Calculated properties

C$_{3}$O$_{2}$ in Cmce, #64 by r²SCAN+D3(BJ) → cell volume V (20 atoms) 285.5 Å³
Ta$_{8}$Os in R$\bar{3}$, #148 by r2SCAN → volume of the conventional unit cell (hexagonal axes, Z = 3) 471.7 Å³
Mn2Sb in P4/nmm by PBEsol (remark: not the ground state) → unit cell volume (6 atoms) 93.23 Å³
Nb$_{3}$GaC$_{2}$ in P6$_{3}$/mmc, #194 by PET-OMAD-S (machine-learned potential) → unit-cell volume 157.8 Å³, number of atoms in the cell 12
YCo$_{4}$Sn$_{4}$Ge$_{2}$ in I$\bar{4}$2m, #121 by r2SCAN → volume of the unit cell (Z = 2) 382.4 Å³
KSnBi in P6$_{3}$mc, #186 by r²SCAN+rVV10 → unit cell volume 226.5 Å³, number of formula units Z 2, volume per atom 37.75 Å³
Mg$_{6}$SSe$_{5}$ in P3m1, #156 by PBE → unit cell volume (12 atoms) 314.7 Å³, volume per atom 26.22 Å³
TiSn2O4 in P42/mbc by r²SCAN+rVV10 → unit-cell volume (Z = 4) 424.5 Å³
PbHgS$_{2}$ in I4/mcm, #140 by PBE → unit cell volume 376.8 Å³, number of formula units Z 4
TaZn2Ga in P4/mmm by r2SCAN → conventional cell volume (4 atoms) 59.36 Å³, volume per atom 14.84 Å³
TiPt$_{2}$Al$_{5}$ in I4/mmm, #139 by r2SCAN → unit cell volume (Z = 2) 242.0 Å³
PbFeIn2O6 in R3 by r²SCAN+U → cell volume (hexagonal axes, 30 atoms) 384.6 Å³
Y$_{3}$PbC in Pm$\bar{3}$m, #221 by PET-OMAD-S (machine-learned potential) → unit-cell volume 114.6 Å³, number of formula units Z 1, volume per atom 22.91 Å³
Ba$_{2}$TeF$_{2}$ in I4/mmm, #139 by r2SCAN → unit cell volume (Z = 2) 269.2 Å³
SrGaAlSe4 in P4/nbm by PBEsol+D3 → unit cell volume 357.5 Å³, number of atoms in the cell 14
Na2RuONBr5 in Pmn21 by r²SCAN+rVV10 → unit cell volume 512.8 Å³, number of formula units Z 2